Within r2SCAN meta-GGA, PdAg in C2/m is found to have a minimum Pd–Pd interatomic distance of 2.78 angstrom and a nearest-neighbour Pd–Ag distance of 2.81 angstrom.

tetragonal Ca2Zn3GaGe4 in P-4m2, no. 115 was studied in r2SCAN meta-GGA, where its occupation n_4s per Ge atom equals 1.6, its Ge 4s-band center vs. E_F (occupied states) equals -8.83 eV, its occupation n_4p per Ge atom equals 3.6 and its Ge 4p-band center vs. E_F (occupied states) equals -3.34 eV.